Simulation summary

| Crystal | Space group | Functional | Result | expt. |
|---|---|---|---|---|
| Y5Pd6In11 | Cmmm | DFT-r2SCAN | formation energy relative to the convex hull 37 meV/atom; cohesive energy of the solid 3.97 eV atom⁻¹; DOS(EF) 0.34 per eV per atom; band value of the electronic specific heat coefficient 17.6 mJ/(mol K²); ρ_calc 8.04 g/cm^3 | - |
| W₃MoB₄ | #44 | DFT-r2SCAN | formation energy relative to the convex hull 0.0 meV/atom; cohesive energy of the solid 7.21 eV atom⁻¹; DOS(EF) 0.29 per eV per atom; band value of the electronic specific heat coefficient 5.44 mJ/(mol K²); ρ_calc 13.88 g/cm^3; ΔHf (incl. SOC) -0.402 eV atom⁻¹ | - |
| BaN₂F | #59 | DFT-r2SCAN | formation energy relative to the convex hull 68 meV/atom; cohesive energy of the solid 4.88 eV atom⁻¹; DOS(EF) 0.05 per eV per atom; band value of the electronic specific heat coefficient 0.44 mJ/(mol K²); ρ_calc 4.44 g/cm^3 | - |
| Sc₃Mg₂Ga₄ | #12 | DFT-r2SCAN | formation energy relative to the convex hull 72 meV/atom; cohesive energy of the solid 3.45 eV atom⁻¹; DOS(EF) 0.50 per eV per atom; band value of the electronic specific heat coefficient 10.62 mJ/(mol K²); ρ_calc 4.51 g/cm^3 | - |
| Fe₃Ni₇ | #12 | DFT-r2SCAN | formation energy relative to the convex hull 14 meV/atom; cohesive energy of the solid 4.77 eV atom⁻¹; DOS(EF) 0.60 per eV per atom; band value of the electronic specific heat coefficient 14.2 mJ/(mol K²); ρ_calc 8.78 g/cm^3 | - |
| SrPdBi | #62 | r2SCAN+rVV10 | formation energy relative to the convex hull 0.0 meV/atom; cohesive energy of the solid 3.81 eV atom⁻¹; DOS(EF) 0.56 per eV per atom; band value of the electronic specific heat coefficient 3.96 mJ/(mol K²); ρ_calc 8.59 g/cm^3; ΔHf (incl. SOC) -0.813 eV atom⁻¹ | - |
| Ti2NbCu2Zn2 | C2/m | DFT-r2SCAN | formation energy relative to the convex hull 77 meV/atom; cohesive energy of the solid 3.90 eV atom⁻¹; DOS(EF) 0.56 per eV per atom; band value of the electronic specific heat coefficient 9.31 mJ/(mol K²); ρ_calc 7.28 g/cm^3 | - |
| Mn₅Sb | #65 | DFT-r2SCAN | formation energy relative to the convex hull 34 meV/atom; cohesive energy of the solid 3.17 eV atom⁻¹; DOS(EF) 0.65 per eV per atom; band value of the electronic specific heat coefficient 9.18 mJ/(mol K²); ρ_calc 6.97 g/cm^3; ΔHf (incl. SOC) -0.053 eV atom⁻¹ | - |
| BiPuO₄ | #141 | r2SCAN+U | formation energy relative to the convex hull 69 meV/atom; DOS(EF) 0.26 per eV per atom; band value of the electronic specific heat coefficient 3.66 mJ/(mol K²); ρ_calc 10.76 g/cm^3; D(EF) with spin-orbit interaction 0.27 per eV per atom | - |
| Ce₂ReAl₃ | #194 | DFT-r2SCAN | formation energy relative to the convex hull 0.0 meV/atom; cohesive energy of the solid 4.81 eV atom⁻¹; DOS(EF) 0.72 per eV per atom; band value of the electronic specific heat coefficient 10.14 mJ/(mol K²); ρ_calc 7.59 g/cm^3; ΔHf (incl. SOC) -0.423 eV atom⁻¹ | - |
| AgAuZn₄ | #12 | DFT-r2SCAN | formation energy relative to the convex hull 64 meV/atom; cohesive energy of the solid 2.10 eV atom⁻¹; DOS(EF) 0.21 per eV per atom; band value of the electronic specific heat coefficient 2.94 mJ/(mol K²); ρ_calc 10.37 g/cm^3; ΔHf (incl. SOC) -0.076 eV atom⁻¹ | - |
| Sc₈P₄Se₃ | #12 | DFT-r2SCAN | formation energy relative to the convex hull 62 meV/atom; cohesive energy of the solid 5.22 eV atom⁻¹; DOS(EF) 0.46 per eV per atom; band value of the electronic specific heat coefficient 16.2 mJ/(mol K²); ρ_calc 3.92 g/cm^3 | - |
| Mg₂Pt₃Zn₄ | #12 | DFT-r2SCAN | formation energy relative to the convex hull 52 meV/atom; cohesive energy of the solid 3.50 eV atom⁻¹; DOS(EF) 0.29 per eV per atom; band value of the electronic specific heat coefficient 6.03 mJ/(mol K²); ρ_calc 11.18 g/cm^3; ΔHf (incl. SOC) -0.552 eV atom⁻¹ | - |
| HoGa2 | P6/mmm | DFT-r2SCAN | formation energy relative to the convex hull 0.0 meV/atom; DOS(EF) 0.35 per eV per atom; band value of the electronic specific heat coefficient 2.46 mJ/(mol K²); ρ_calc 8.27 g/cm^3 | - |
| Ni₂IrTe₆ | #162 | r2SCAN+rVV10 | formation energy relative to the convex hull 2 meV/atom; cohesive energy of the solid 3.88 eV atom⁻¹; DOS(EF) 0.37 per eV per atom; band value of the electronic specific heat coefficient 7.83 mJ/(mol K²); ρ_calc 8.46 g/cm^3; ΔHf (incl. SOC) -0.269 eV atom⁻¹ | - |
| ZrNbMo₂ | #123 | DFT-r2SCAN | formation energy relative to the convex hull 109 meV/atom; cohesive energy of the solid 5.85 eV atom⁻¹; DOS(EF) 1.07 per eV per atom; band value of the electronic specific heat coefficient 10.12 mJ/(mol K²); ρ_calc 8.88 g/cm^3 | - |
| Ni3Rh2B2 | C2/m | DFT-r2SCAN | formation energy relative to the convex hull 36 meV/atom; cohesive energy of the solid 5.56 eV atom⁻¹; DOS(EF) 0.92 per eV per atom; band value of the electronic specific heat coefficient 15.12 mJ/(mol K²); ρ_calc 9.55 g/cm^3 | - |
| HfPd₂Zn | #123 | DFT-r2SCAN | formation energy relative to the convex hull 68 meV/atom; cohesive energy of the solid 4.64 eV atom⁻¹; DOS(EF) 0.55 per eV per atom; band value of the electronic specific heat coefficient 5.20 mJ/(mol K²); ρ_calc 11.7 g/cm^3; ΔHf (incl. SOC) -0.632 eV atom⁻¹ | - |
| Ba₂RhAg | #11 | DFT-r2SCAN | formation energy relative to the convex hull 23 meV/atom; cohesive energy of the solid 3.32 eV atom⁻¹; DOS(EF) 0.19 per eV per atom; band value of the electronic specific heat coefficient 1.84 mJ/(mol K²); ρ_calc 6.40 g/cm^3 | - |
| Sr₃Zn₂Sn₄ | #12 | DFT-r2SCAN | formation energy relative to the convex hull 38 meV/atom; cohesive energy of the solid 2.95 eV atom⁻¹; DOS(EF) 0.20 per eV per atom; band value of the electronic specific heat coefficient 4.23 mJ/(mol K²); ρ_calc 5.65 g/cm^3; ΔHf (incl. SOC) -0.577 eV atom⁻¹ | - |
| TiRhPtCu | #47 | DFT-r2SCAN | formation energy relative to the convex hull 0.0 meV/atom; cohesive energy of the solid 5.65 eV atom⁻¹; DOS(EF) 0.17 per eV per atom; band value of the electronic specific heat coefficient 1.64 mJ/(mol K²); ρ_calc 12.32 g/cm^3; ΔHf (incl. SOC) -0.717 eV atom⁻¹ | - |
| MnNiP | Pnma | DFT-r2SCAN | formation energy relative to the convex hull 0.0 meV/atom; cohesive energy of the solid 4.40 eV atom⁻¹; DOS(EF) 0.42 per eV per atom; band value of the electronic specific heat coefficient 3.00 mJ/(mol K²); ρ_calc 6.72 g/cm^3 | - |
| Ti₅Ga₂Sn₂ | #14 | DFT-r2SCAN | formation energy relative to the convex hull 82 meV/atom; cohesive energy of the solid 4.38 eV atom⁻¹; DOS(EF) 0.65 per eV per atom; band value of the electronic specific heat coefficient 13.77 mJ/(mol K²); ρ_calc 6.28 g/cm^3; ΔHf (incl. SOC) -0.420 eV atom⁻¹ | - |
| Y₂TaB₆ | #191 | DFT-r2SCAN | formation energy relative to the convex hull 24 meV/atom; cohesive energy of the solid 6.64 eV atom⁻¹; DOS(EF) 0.20 per eV per atom; band value of the electronic specific heat coefficient 4.23 mJ/(mol K²); ρ_calc 7.17 g/cm^3; ΔHf (incl. SOC) -0.708 eV atom⁻¹ | - |
| Y₂BiAs | #166 | r2SCAN+rVV10 | formation energy relative to the convex hull 30 meV/atom; cohesive energy of the solid 5.03 eV atom⁻¹; DOS(EF) 0.13 per eV per atom; band value of the electronic specific heat coefficient 1.24 mJ/(mol K²); ρ_calc 6.95 g/cm^3; ΔHf (incl. SOC) -1.453 eV atom⁻¹ | - |
| Sr3Pd7Al2 | R-3m | DFT-r2SCAN | formation energy relative to the convex hull 0.0 meV/atom; cohesive energy of the solid 4.21 eV atom⁻¹; DOS(EF) 0.35 per eV per atom; band value of the electronic specific heat coefficient 10.0 mJ/(mol K²); ρ_calc 7.53 g/cm^3 | - |
| Ca3PtAu2 | Cmmm | DFT-r2SCAN | formation energy relative to the convex hull 40 meV/atom; cohesive energy of the solid 4.00 eV atom⁻¹; DOS(EF) 0.53 per eV per atom; band value of the electronic specific heat coefficient 7.50 mJ/(mol K²); ρ_calc 8.70 g/cm^3; ΔHf (incl. SOC) -0.843 eV atom⁻¹ | - |
| Zr₃NiIrAuAl₃ | #174 | DFT-r2SCAN | formation energy relative to the convex hull 3 meV/atom; cohesive energy of the solid 5.61 eV atom⁻¹; DOS(EF) 0.25 per eV per atom; band value of the electronic specific heat coefficient 5.22 mJ/(mol K²); ρ_calc 8.57 g/cm^3; ΔHf (incl. SOC) -0.842 eV atom⁻¹ | - |
| δ-Pu | Fm-3m | DFT-r2SCAN | formation energy relative to the convex hull 25 meV/atom; cohesive energy of the solid 3.24 eV atom⁻¹; DOS(EF) 2.32 per eV per atom; band value of the electronic specific heat coefficient 5.46 mJ/(mol K²); ρ_calc 17.02 g/cm^3; ΔHf (incl. SOC) -0.003 eV atom⁻¹ | Sommerfeld coefficient 53 mJ/(mol K²) (δ), density 15.92 g/cm³ (δ, ccp, phase stable 590-726 K); Pu (P21/m): cohesive energy 84.1 kcal/mol (atomization enthalpy at 298 K) |
| Ti2V11 | R-3m | DFT-r2SCAN | formation energy relative to the convex hull 94 meV/atom; cohesive energy of the solid 4.59 eV atom⁻¹; DOS(EF) 1.06 per eV per atom; band value of the electronic specific heat coefficient 32.6 mJ/(mol K²); ρ_calc 5.88 g/cm^3 | - |
| Pd₄BiAs | #15 | DFT-r2SCAN | formation energy relative to the convex hull 66 meV/atom; cohesive energy of the solid 3.87 eV atom⁻¹; DOS(EF) 0.48 per eV per atom; band value of the electronic specific heat coefficient 6.84 mJ/(mol K²); ρ_calc 11.16 g/cm^3; ΔHf (incl. SOC) -0.246 eV atom⁻¹ | - |
| CaAgSi | #187 | DFT-r2SCAN | formation energy relative to the convex hull 22 meV/atom; cohesive energy of the solid 3.63 eV atom⁻¹; DOS(EF) 0.15 per eV per atom; band value of the electronic specific heat coefficient 1.05 mJ/(mol K²); ρ_calc 4.63 g/cm^3 | - |